First-principles data

- CdI2-type SiS2 (P-3m1): DD-r2SCANH calculated smallest direct gap 3.167 eV
- MgNi2TeO6 (P21/c): r2SCAN+U net moment 0.00 μB/atom